Computed values

crystal & space group & case & experiment & functional & remark & result \\
\hline
Cu2RuO5 & C2/m & - & - & r²SCAN & has imaginary modes & most imaginary phonon frequency -14 cm-1 \\
Y$_{2}$Cu$_{6}$Al & P$\bar{3}$m1 & - & - & r²SCAN & - & plasma frequency 4.39 eV; rms Fermi velocity 5.24 ×10⁵ m/s; resistivity times mean free path 15.0 ×10⁻¹⁶ Ω m²; lowest plasma frequency 4.13 eV; highest plasma frequency 4.87 eV; resistivity times mean free path along best axis 13.0 ×10⁻¹⁶ Ω m² \\
delafossite LaCuO$_{2}$ & R$\bar{3}$m & vacant O site & - & r2SCAN with HSE06 band edges & further charges may be stable & unpaired electrons (charge +2) 0.00; unpaired electrons (charge +1) 1; unpaired electrons (charge 0) 0.00 \\
Rb$_{2}$TeF$_{6}$ & I4/m & - & - & r²SCAN & - & electron effective mass 2.70 m_e \\
TiO$_{2}$-II(001) surface & - & O-terminated, with Ti beneath, from the bulk band edges & TiO2 (phase not stated): surface electron affinity 4.2 eV (approximate, solar cell photoanode) & HSE & - & surface electron affinity 4.0 eV \\
La$_{2}$MgCoBi & P4/mmm & - & - & r2SCAN+rVV10 & metallic, and in good metals electrons carry most of the heat & bulk over shear modulus 1.62; longitudinal sound speed 3.83 km/s; transverse sound speed 2.23 km/s; mean sound speed 2.47 km/s; Debye temperature 247 K; minimum lattice thermal conductivity 0.52 W/(m K) \\
Si(110)/TiSi(010) heterointerface with Ge atoms occupying Si sites & - & 1.59×10¹⁴/cm² & - & r²SCAN & the contact is strongly strained; an idealized interface; this method failed its lab check & energy relative to the main interface site (in place of Si, in the interior of Si) 0.09 eV; energy relative to the main interface site (in place of Si, in the fifth atomic layer of Si) 0.09 eV; energy relative to the main interface site (in place of Si, in the third atomic layer of Si) 0.07 eV; energy relative to the main interface site (in place of Si, in the second atomic layer of Si) 0.07 eV; energy relative to the main interface site (in place of Si, in the first atomic layer of Si) 0.00 eV; energy relative to the main interface site (in place of Si, in the interior of TiSi) 0.49 eV \\
HgMoCl6 & P-1 & - & - & r2SCAN+U+rVV10 & - & electron mass (at 19° from the normal to the bc plane) 16 m_e \\
Sr$_{3}$ZnBi & C2/m & - & - & r2SCAN+rVV10 & - & states at Fermi level with spin-orbit coupling 0.31 per eV per atom \\
amorphous Sn0.6Zr0.4O2 on 4H-SiC & - & - & - & r²SCAN & a learned potential made the glass & insulator density 5.544 g/cm³; insulator's optical permittivity 3.980 \\
C-type Y$_{2}$O$_{3}$ & - & Y-site Ca paired with Y-site Ca & - & r²SCAN & - & metastable transition level above valence band (0/-1) 0.17 eV; metastable transition level above valence band (-1/-2) 0.51 eV \\
LaMg(110)/RuSi(110) interface & - & - & - & r2SCAN+rVV10 & - & shortest distance across 2.70 Å; interface dipole -1.96 eV \\
Nb$_{4}$InC$_{2}$Sb & P$\bar{6}$m2 & - & - & r²SCAN & - & states at the Fermi level per eV per atom of its element (Nb 4d) 0.58; states at the Fermi level per eV per atom of its element (In 5s) 0.027; states at the Fermi level per eV per atom of its element (In 5p) 0.13; states at the Fermi level per eV per atom of its element (C 2p) 0.074; states at the Fermi level per eV per atom of its element (Sb 5s) 0.033; states at the Fermi level per eV per atom of its element (Sb 5p) 0.14 \\
D88 Zr$_{5}$Si$_{3}$ & - & Zr-site Fe (8-fold site), 1 of 20 replaced & - & r²SCAN & - & substitution energy 1.6 eV \\
InO & I4/mmm & O-site N & - & r2SCAN with HSE06 band edges & further charges may be stable & transition level above valence band (0/-1) 0.47 eV; transition level below conduction band (0/-1) 1.16 eV \\
Sr10Si10O & Immm & - & - & r²SCAN & - & interband ε2 (3 eV) 12; interband ε2 (5 eV) 7.2 \\
Zn$_{2}$GaV$_{3}$O$_{8}$ & R$\bar{3}$ & - & - & r2SCAN+U & - & vibrational free energy (50 K) 70 meV/atom; vibrational free energy (100 K) 69 meV/atom; vibrational free energy (200 K) 62 meV/atom; vibrational free energy (298 K) 49 meV/atom; vibrational free energy (600 K) -29 meV/atom; vibrational free energy (1000 K) -187 meV/atom \\
Na3Pm2(BO3)3 & Amm2 & - & - & r²SCAN & - & electron mass (along a) 0.52 m_e; electron mass (along c) 0.53 m_e; electron mass (along b) 0.64 m_e \\
Li$_{3}$Tm$_{3}$ZrS$_{8}$ & R$\bar{3}$m & - & - & r²SCAN & - & field gradient Vzz (Li) 0.006 ×10²¹ V/m²; field gradient's asymmetry (Li) 0.38; quadrupole coupling size (Li) 0.0059 MHz; highest NQR line (Li) 0.003 MHz; field gradient Vzz (Zr) 0.38 ×10²¹ V/m²; field gradient's asymmetry (Zr) 0.00 \\
LuScZnIn & I4/mmm & (110) plane strained biaxially by +3% & - & GGA-PBEsol & - & density of states within about 0.2 eV of the Fermi level 0.767 states/eV per atom; energy relative to the unstrained cell 9.922 meV/atom; mean in-plane stress, positive in tension 2.511 GPa \\
Be2SnGeP4 & I-4 & - & - & HSE & - & calculated least direct gap 1.85 eV \\
NbNiAu & P$\bar{6}$m2 & - & - & r²SCAN & - & resistivity times mean free path along worst axis 9.96 ×10⁻¹⁶ Ω m² \\
Cu$_{3}$AmS$_{3}$ & P$\bar{3}$1m & - & - & r²SCAN & - & field gradient Vzz (Cu) 1.55 ×10²¹ V/m²; field gradient's asymmetry (Cu) 0.28; quadrupole coupling size (Cu) 8.26 MHz; highest NQR line (Cu) 4.18 MHz; field gradient Vzz (S) 1.16 ×10²¹ V/m²; field gradient's asymmetry (S) 0.12 \\
Li$_{2}$PuF$_{8}$ & I4/mmm & - & - & r2SCAN+U & - & site moments (Pu) 2.08 μB; site moments (F) -0.05 μB \\